AgS3Sn2Te (R-3m) by HSE06 + SOC → intrinsic conductivity normalised by the relaxation time τ at 300 K 0.00021 ×10¹⁸ per Ω m s, intrinsic conductivity normalised by the relaxation time τ at 600 K 0.078 ×10¹⁸ per Ω m s, intrinsic conductivity normalised by the relaxation time τ at 900 K 0.70 ×10¹⁸ per Ω m s
NPdTi2 (P63/mmc) by r²SCAN → Ti 3d projected DOS at the Fermi level (states/eV per Ti atom) 1.09, Pd 4d projected DOS at the Fermi level (states/eV per Pd atom) 0.29, N 2p projected DOS at the Fermi level (states/eV per N atom) 0.098